DFT results

At the r²SCAN+rVV10 level, KPtPaTe3 (Cmcm) shows an electron density of states mass of 20 m_e, an effective density of conduction states at 300 K of 2.2e+21 per cm³, a distance to the next conduction band of 0.00 eV, a hole mass of 1.2 m_e, a hole density of states mass of 3.1 m_e and an effective density of valence states at 300 K of 1.4e+20 per cm³. According to r2SCAN meta-GGA, rhombohedral Cr3Ti2Si (R-3m, no. 166) has an energy of formation of -0.2 eV/atom.